DFT results

Task: estimate the WC result for BaMg2O3 [Immm].
Answer: unit-cell volume (Z = 2) 159.9 Å³ and volume per atom 13.32 Å³

Task: estimate the PET-OMat-S+D3(BJ) (machine-learned potential) result for C14H14N4O6 [P-1, no. 2].
Answer: unit-cell volume (38 atoms) 334.6 Å³

Task: estimate the revTPSS result for L12 Zr3Al.
Answer: unit-cell volume 82.20 Å³ and number of atoms in the cell 4

Task: estimate the r2SCAN result for CoCrN2 [R3m, no. 160].
Answer: unit-cell volume (hexagonal axes, Z = 3) 123.4 Å³

Q: What does LDA give for AlNb2Mo3 [Cmmm, no. 65]?
A: The unit-cell volume is 187.9 Å³, the number of formula units Z is 2 and the volume per atom is 15.66 Å³.

Task: estimate the vdW-DF-cx result for In3GaPSb3 [Amm2].
Answer: unit-cell volume (16 atoms) 507.6 Å³

Task: estimate the PBEsol result for antiperovskite Ca3NBi [Pm-3m, no. 221].
Answer: unit-cell volume 114.1 Å³ and number of formula units Z 1

Task: estimate the r²SCAN+rVV10 result for DyBiSbAsSe6 [P21/m, no. 11].
Answer: unit-cell volume (Z = 2) 564.2 Å³

Q: What does WC give for CdZn5S4Te2 [P3m1, no. 156]?
A: The unit-cell volume (Z = 1) is 281.2 Å³.

Q: What does MACE-MPA-0 (machine-learned potential) give for Ni3Ag3Sn2 [Pmm2]?
A: The unit-cell volume (8 atoms) is 128.9 Å³.

Task: estimate the r2SCAN result for Pb6B10O21 [P-1, no. 2].
Answer: unit-cell volume (Z = 1) 460.3 Å³

Q: What does r²SCAN+rVV10 give for Zn2InCrS5 [P3m1]?
A: The unit-cell volume is 1420 Å³, the number of atoms in the cell is 72 and the volume per atom is 19.72 Å³.

Task: estimate the r2SCAN result for ordered Mg1.5Hg1.5Pd [P-62m, no. 189].
Answer: unit-cell volume 149.9 Å³, number of atoms in the cell 8 and volume per atom 18.74 Å³

Q: What does HSEsol give for AgMnSe2 [I-42d, no. 122] (remark: not the ground state; doubtful: it relaxed to a cell whose proportions differ from the given one's by over 8%)?
A: The unit-cell volume is 391.1 Å³ and the number of formula units Z is 4.

Task: estimate the PBEsol result for ordered CdSiP0.5As1.5 [P1, no. 1].
Answer: unit-cell volume (8 atoms) 184.1 Å³ and volume per atom 23.01 Å³

Q: What does MACE-MPA-0+D3(BJ) (machine-learned potential) give for ordered Mg0.5Cd0.25Zn0.25O [P3m1, no. 156]?
A: The unit-cell volume is 104.1 Å³ and the number of atoms in the cell is 8.

Q: What does PBEsol give for MgCdSTe [Pmc21]?
A: The unit-cell volume is 226.5 Å³ and the number of formula units Z is 2.

Task: estimate the PBEsol result for ordered PtGe0.5Si0.5 [Pmc21, no. 26].
Answer: unit-cell volume 124.5 Å³ and number of atoms in the cell 8

Task: estimate the r2SCAN result for ScTa2Mo2Co10Zn5 [I4/mmm, no. 139].
Answer: unit-cell volume 513.2 Å³, number of atoms in the cell 40 and volume per atom 12.83 Å³

Task: estimate the PBEsol result for Hf2FeCoNi5 [P-1].
Answer: unit-cell volume (Z = 1) 110.9 Å³

Task: estimate the PBE result for Lu4Ho8Co3Pb2 [I4/mmm, no. 139].
Answer: unit-cell volume 890.1 Å³, number of atoms in the cell 34 and volume per atom 26.18 Å³

Q: What does PBEsol give for galaxite (manganese aluminum oxide)?
A: The unit-cell volume is 549.1 Å³, the number of formula units Z is 8 and the volume per atom is 9.805 Å³.

Q: What does PET-MAD-S 1.6 (machine-learned potential) give for PdGa2 [I4/mcm, no. 140]?
A: The unit-cell volume (12 atoms) is 193.7 Å³.

Q: What does PET-MAD-S 1.6 (machine-learned potential) give for SrCd2As2 [R-3m]?
A: The unit-cell volume (hexagonal axes, 15 atoms) is 415.2 Å³ and the volume per atom is 27.68 Å³.